Computed values

Task: estimate the r²SCAN result for orthorhombic SrCaMgBi$_2$ (Cmc2$_1$).
Answer: refractive indices for light polarised (along a) 3.269, refractive indices for light polarised (along b) 3.251 and refractive indices for light polarised (along c) 3.281